crystal	space group	functional	remark	result
Cs2Pd3Se4	Fmmm	rMS-RPBEl	doubtful: it relaxed to a cell whose proportions differ from the given one's by over 8%	unit cell volume 1224 Å³; number of formula units Z 4
orthoferrite TmFeO₃	-	BLYP	-	conventional cell volume (20 atoms) 230.4 Å³; volume per atom 11.52 Å³
rhombohedral Rb₃K₂LiBi₂	R3̄m	PBEsol	-	unit cell volume (hexagonal axes, 24 atoms) 976.9 Å³
FeNiF6	R-3	PBEsol	-	volume of the conventional unit cell (hexagonal axes) 286.1 Å³; number of formula units Z 3
monoclinic Sn₃Ge₃SeS₂Te₃	Cm	PET-OMAD-S (machine-learned potential)	-	cell volume 613.5 Å³; number of atoms in the cell 24
orthorhombic SrScCuTe₃	Cmcm	PBEsol	-	unit-cell volume (Z = 4) 639.7 Å³
tetragonal Zr₄PdHg	P4/mmm	HSE06	-	cell volume 127.1 Å³; number of atoms in the cell 6; volume per atom 21.19 Å³
trigonal Ag₂Cl	P3̄m1	PBE	-	unit cell volume (Z = 1) 59.94 Å³
monoclinic CoCu₄₇Sn₁₆	Cm	r2SCAN	-	conventional cell volume 1797 Å³; number of atoms in the cell 128; volume per atom 14.04 Å³
Ag2PNS4	Cm	PBE+D3(BJ)	-	unit-cell volume 297.7 Å³; number of atoms in the cell 16
tetragonal GdPaO₄	I4₁/amd	HSE06	-	unit-cell volume (24 atoms) 312.5 Å³; volume per atom 13.02 Å³
orthorhombic cesium zirconate	Cmcm	r2SCAN	-	conventional cell volume (Z = 4) 522.5 Å³
trigonal PdNiBi₂	P3̄m1	PBE	-	unit cell volume 86.06 Å³; number of atoms in the cell 4
rhombohedral Al₃GaSb₃As	R3m	r2SCAN	-	cell volume V (hexagonal axes) 663.8 Å³; number of atoms in the cell 24
cubic Sc₃ZnS	Pm3̄m	r2SCAN	-	conventional cell volume 108.7 Å³; number of atoms in the cell 5
HfTiCu2Si4	P4mm	PBEsol	-	conventional cell volume (8 atoms) 112.7 Å³
orthorhombic strontium metaborate	Cccm	MACE-MPA-0 (machine-learned potential)	-	unit cell volume 311.5 Å³; number of formula units Z 4
tetragonal Na₂Ti₂Sb₂O	I4/mmm	LAK	-	cell volume V (14 atoms) 293.2 Å³
orthorhombic Mg₂RuH₄	Cmcm	r2SCAN+rVV10	-	cell volume (Z = 4) 276.4 Å³; volume per atom 9.870 Å³
tetragonal BaYBi	I4/mmm	PBEsol	-	volume of the unit cell (12 atoms) 431.4 Å³
cubic TiGe	P2₁3	MS1	-	conventional cell volume 129.7 Å³; number of formula units Z 4
tetragonal lead titanate	P4mm	MACE-MPA-0+D3(BJ) (machine-learned potential)	-	unit cell volume 64.81 Å³; number of atoms in the cell 5
monoclinic Y₂Mg₂Cu₃	C2/m	r2SCAN	-	unit cell volume 567.8 Å³; number of atoms in the cell 28
C3NI	P21/m	r2SCAN+rVV10	-	conventional cell volume (Z = 2) 205.3 Å³
trigonal BaLa₂O₃	P3̄m1	r2SCAN-L	-	conventional cell volume (6 atoms) 109.0 Å³
orthorhombic Tb₂Nb₃Ge₄	Pnma	r2SCAN	-	cell volume V (36 atoms) 681.5 Å³; volume per atom 18.93 Å³
trigonal Ga₂AsSb	P3m1	GAM	-	unit cell volume 225.7 Å³; number of formula units Z 2
cubic palladium(II) fluoride	Fm3̄m	LDA	-	unit-cell volume (Z = 4) 138.9 Å³
TaCoCu4	F-43m	EAM (force field)	-	unit cell volume 301.8 Å³; number of atoms in the cell 24
cubic Nb₆PtAl	Pm3̄	r2SCAN	-	cell volume 138.7 Å³; number of atoms in the cell 8; volume per atom 17.34 Å³
MgZn2Te3	Cc	r2SCAN	-	volume of the conventional unit cell (24 atoms) 726.2 Å³
CdScPdNi	F-43m	PET-OMat-S (machine-learned potential)	-	unit cell volume (16 atoms) 265.7 Å³